{"compound": "Mo(110)/TaN(10−10) (tungsten carbide type) interface", "method": "r2SCAN+rVV10", "work of separation [J/m²]": 3.62, "work of adhesion (at most twice the metal's surface energy) [J/m²]": 3.62, "contact angle [degrees]": 85.8, "spacing [Å]": 1.84}
{"compound": "orthorhombic Rh2Si", "space_group": "Pnma, No. 62", "method": "r²SCAN", "interband ε2 (0.5 eV)": 78, "interband ε2 (0.75 eV)": 44, "interband ε2 (1 eV)": 41, "interband ε2 (1.25 eV)": 43, "interband ε2 (1.5 eV)": 33, "interband ε2 (2 eV)": 21}